Calculated properties

Calculations on MoNSeO7 (P-1, No. 2) with r2SCAN+rVV10 yield a unit cell volume (Z = 8) of 1098 Å³.

With PET-OMat-S (machine-learned potential), we obtain for PtNiSi2 (Pm) a unit cell volume (16 atoms) of 221.0 Å³.

Calculations on Al2PdNi (P4/mmm, No. 123) with DFT (r2SCAN) yield a volume of the conventional unit cell (4 atoms) of 51.92 Å³.

Calculations on olivine-type HoNaGeO4 with DFT (r2SCAN) yield a volume of the unit cell (28 atoms) of 382.2 Å³.